First-principles data

Al(OH)2Br·2H2O [#15] by r2SCAN+rVV10 => energy above the hull (EAH) 3 meV per atom, cohesive energy 4.05 eV/atom, crystal density 2.28 g cm⁻³
KMn2InBr6 [#15] by r2SCAN+U+rVV10 => formation energy from the elements -1.23 eV/atom
a-As2Se3 by r2SCAN with HSE06's shift (remark: a learned potential made the glass) => RI at 1550 nm 2.830
GeSi7 [#186] by the study of doping limits (r2SCAN, against HSE06's band edges) => p-type Fermi level limit above Ev -1.55 eV, CBM energy minus n-type Fermi-level pinning energy -1.22 eV
Li2ScGaCl6 [#146] by HSE06 => computed band gap 3.90 eV
Nb8Fe(001) [#69], d_slab = 20.5 Å by HSE06 => density of electronic states g(E) within roughly 0.2 eV on either side of the Fermi level 0.791 states/eV per atom
C18H6F6N2O4 [#14] by r2SCAN+rVV10 => volume per atom 10.3 Å³/atom
MgScCo2Ni2 [#44] by vdW-DF2 => density of electronic states g(E) within roughly 0.4 eV on either side of the Fermi level 1.034 states/eV per atom, degree of spin polarisation around EF -42.89 %, highest spin moment of any atom 1.101 μB
RhGa2Al6 [#189] by PBEsol+DMFT => largest long-lived d-shell local moment in the paramagnetic state 0.012 μB, maximum short-time (τ = 0) d-shell moment 1.079 μB, quasiparticle mass enhancement factor m*/mb 1.005
SnS1.741Te0.259 [P-3m1], random alloy by r2SCAN+rVV10 => formation energy from the elements -0.45 eV/atom
In12SnBi7 [#148] by r2SCAN+rVV10 => average Bader charge of In 0.16 e, average Bader charge of Sn 0.23 e, average Bader charge of Bi -0.31 e
YIn3GaN5 [#160], lattice fixed to that of ScIn3GaN5 by r²SCAN => lowest zone-centre optic mode frequency (negative when imaginary) 29.87 cm^-1
TaMnSi2 [#62] by r²SCAN => computed band gap 0.00 eV
CaAu2Zn2Ga [#164] by r²SCAN => interband imaginary permittivity ε″ at 0.5 eV 70, interband imaginary permittivity ε″ at 0.75 eV 41, interband imaginary permittivity ε″ at 1 eV 22, interband imaginary permittivity ε″ at 1.25 eV 20, interband imaginary permittivity ε″ at 1.5 eV 22, interband imaginary permittivity ε″ at 2 eV 17
Ag4CuAl3 [#10] by SevenNet-0 (machine-learned potential) => formation energy from the elements -0.06 eV/atom
MgRuPtSn [#47] by r²SCAN => μ0M 0.018 T, spin polarization P at the Fermi energy 10 %
HfMoO4 [Cmmm] by HSE06 => computed lowest direct bandgap 1.14 eV
Cu2CdSnSeS3 [#8] by the study of doping limits (r2SCAN+rVV10, against HSE06's band edges) => CBM energy minus n-type Fermi-level pinning energy 0.222 eV, p-type Fermi level limit above Ev 0.19 eV
YCoP [#194] by r²SCAN => ρλ figure of merit along the worst transport axis 60.5 ×10⁻¹⁶ Ω m²
Y3NbO7 [#20] by r²SCAN => modulus of rigidity 83 GPa, Young's modulus 209 GPa; vs experimental value: Y3NbO7 (Fm-3m): Young's modulus 236 GPa
Zr4SnSiC2 [#187] by r²SCAN => bulk modulus B0 147 GPa
MgRhCuGa [#47] by r²SCAN => modulus of the gallium nuclear quadrupole coupling e²Qq/h 29.8 MHz, highest Ga NQR frequency 14.9 MHz
Cs2RbTlF4 [#10] by r2SCAN + spin-orbit coupling => r²SCAN energy gap with spin-orbit interaction 4.27 eV
Zn2GeSiN4 [#82], Si monovacancy (V_Si) by r2SCAN with HSE06 band edges (remark: further charges may be stable) => zero-phonon energy for hole capture at a centre of charge 0 2.05 eV, Franck–Condon relaxation energy on hole trapping by the 0 charge state 0.62 eV, average phonon energy for hole capture in charge state 0 65 meV, lower bound on the Huang–Rhys factor S for hole capture in charge state 0 9.6, classical NMP hole-capture barrier (initial charge state 0) 0.82 eV, photoluminescence peak energy for radiative recombination of a valence-band hole with the defect in charge state 0 1.43 eV